First-principles data

compound & space group & method & hole mobility at 600 K (AMSET) [cm2/V·s] & maximum p-type power factor at 600 K from AMSET [μW/(cm K²)] & p-type Seebeck coefficient S (10¹⁹ cm⁻³, 600 K, AMSET) [uV/K] & dimensionless figure of merit at 600 K, optimized over hole concentration, for an assumed phonon thermal conductivity & hole drift mobility along the second-best axis at T = 600 K from AMSET [cm2/V·s] & hole POP scattering rate at 600 K (undoped crystal) [per ps] \\
\hline
tetragonal Li2InAlTe4 & #82 & AMSET without the carriers' screening of phonons (r²SCAN's bands fitted to HSE06's, with spin-orbit coupling) & 15 & 10.5 & 408 & 0.45 & 14 & 149.8 \\
trigonal Bi4In2Se9 & #165 & AMSET without the carriers' screening of phonons (r²SCAN's bands fitted to HSE06's, with spin-orbit coupling) & 15 & 3.4 & 303 & 0.18 & 11 & 180.2 \\